Computed values

Crystal & Symmetry & Method & Result \\
\hline
ZnBi$_2$O$_4$ & C2/m & DFT (PBEsol) & unit-cell volume 209.1 Å³; number of formula units Z 2 \\
BaZn4La & F-43m & DFT (r2SCAN) & unit-cell volume (24 atoms) 544.5 Å³ \\
ScBa2NbO6 & P4/mmm & MACE-MPA-0 (machine-learned potential) & unit-cell volume 145.7 Å³; number of formula units Z 1; volume per atom 14.57 Å³ \\
CoRh2 & Fm-3m & DFT (PBEsol) & unit-cell volume 175.2 Å³; number of formula units Z 4 \\